Computed values

[DFT (r2SCAN)] K2SrNp2O7 in I4/mmm: energy of formation = -2.96 eV/atom
[r2SCAN+U] LiCd2CrF8 in #65: energy of formation = -2.77 eV/atom